Simulation summary

Within r²SCAN+SOC, NaPt2Te3 (R-3m) is found to have a volume of the unit cell (hexagonal axes, 36 atoms) of 1017 Å³.
yttrium dicarbide (C2/m, no. 12) was studied in r2SCAN, where its volume of the unit cell (12 atoms) equals 158.5 Å³ and its volume per atom equals 13.21 Å³.
ZnIn₂TiO₆ (R3, no. 146) was studied in LDA+U, where its volume of the unit cell (hexagonal axes) equals 334.5 Å³ and its number of atoms in the cell equals 30.
Ba₄HfZrTi₂O₁₂ (Amm2, no. 38) was studied in PBE, where its volume of the unit cell equals 567.9 Å³ and its number of formula units Z equals 2.
Within rev-vdW-DF2, PbSnO₂ (P2₁/m, no. 11) is found to have a volume of the unit cell (8 atoms) of 153.6 Å³ and a volume per atom of 19.20 Å³.
Within PET-MAD-S 1.6 (machine-learned potential), MgRuAl (Amm2, no. 38) is found to have a volume of the unit cell of 178.7 Å³, a number of formula units Z of 4 and a volume per atom of 14.89 Å³.
Ba₉Sb₂Te₆ (R3̄, no. 148) was studied in r²SCAN+rVV10, where its volume of the unit cell (hexagonal axes, 51 atoms) equals 2370 Å³.
PbSnHfTiO₆ (F4̄3m, no. 216) was studied in PBEsol, where its volume of the unit cell equals 516.9 Å³ and its number of atoms in the cell equals 40.
BaSbF₅ (P4/nmm, no. 129) was studied in PBE, where its volume of the unit cell equals 253.1 Å³ and its number of formula units Z equals 2.
tetragonal lanthanum oxyfluoride was studied in LDA, where its volume of the unit cell (Z = 2) equals 92.82 Å³.
naumannite (silver selenide) was studied in r²SCAN+D4, where its volume of the unit cell equals 236.9 Å³ and its number of formula units Z equals 4.
Within PBE, Pd₃Ni₃Ge₂Si (Pm, no. 6) is found to have a volume of the unit cell (9 atoms) of 124.1 Å³.